Co3 Li3 O12 Te2 [P-1] by r²SCAN+U (remark: the magnetic order is undecided) => magnetic moment 4.0 μB/formula unit
Sn1 Te1 Th1 [P4/nmm] by r²SCAN => magnetic moment 0.00 μB/formula unit